Calculated properties

Calculations on hexagonal intermetallic VCu$_3$ (space group P6$_3$/mmc, hexagonal) with r²SCAN yield a unit cell volume (Z = 2) of 99.87 Å³. Calculations on Ba2CdUO6 (space group Fm-3m) with r²SCAN yield a volume of the conventional unit cell of 649.5 Å³ and a number of formula units Z of 4. Calculations on tetragonal intermetallic AlZrIn$_6$ (space group P4/mmm, tetragonal) with r²SCAN yield a unit cell volume (Z = 1) of 183.0 Å³ and a volume per atom of 22.88 Å³. Calculations on RuNi2Cu (space group P-6m2) with GGA-PBEsol yield a unit cell volume (Z = 1) of 46.09 Å³. With GGA-PBE, we obtain for tetragonal cerium lutetium iridium antimonide (Ce$_2$LuIr$_3$Sb$_3$) (space group I-4m2, tetragonal) a cell volume of 432.0 Å³ and a number of atoms in the cell of 18. With PET-OMat-S (machine-learned potential), we obtain for orthorhombic manganese selenide (MnSe) (space group Cmc2$_1$, orthorhombic) (remark: doubtful) a cell volume of 209.2 Å³ and a number of formula units Z of 4. Calculations on La2Rh (space group Fm-3m) with r²SCAN yield a cell volume V of 354.4 Å³, a number of atoms in the cell of 12 and a volume per atom of 29.53 Å³. With MACE-MPA-0 (machine-learned potential), we obtain for NbW8 (space group I4/mmm) a unit cell volume of 292.5 Å³ and a number of formula units Z of 2.